Computed values

| formula | space group | case | functional | remark | result |
|---|---|---|---|---|---|
| FHMg2MnO19P4Sc2V3 | P1, #1 | - | r2SCAN+U | - | E_f -2.72 eV atom⁻¹ |
| intermetallic La2Ir3CuZn4 | P-4m2, #115 | - | DFT (PBEsol) | doubtful | density of states N(E) averaged over approximately EF ± 0.2 eV 0.378 states/eV per atom |
| Ni2SiO4 | Fd-3m | - | B3LYP | - | theoretical band gap Eg 4.72 eV |
| Fe5Al4Si | P4/mmm | (110) surface, 8.0 Å film | DFT (r2SCAN) | doubtful | workfunction 4.54 eV |